First-principles data

* K2InH2(BH4) (#14): r²SCANh unit-cell volume 672.8 Å³, number of atoms in the cell 40
* Sn (#194): TPSS unit cell volume 288.8 Å³, number of atoms in the cell 8
* Ba2Mg2Zn (#15): DFT-r2SCAN unit-cell volume 700.0 Å³, number of formula units Z 4, volume per atom 35.00 Å³
* LiAgSn2S4 (Fmm2): DFT-r2SCAN unit cell volume 751.0 Å³, number of formula units Z 4